Computed values

Crystal; Space group; Functional; Volume of the conventional unit cell [Å³]; Number of formula units Z
orthorhombic Sr2Co2O5; Ima2; r2SCAN0; 471.6; 4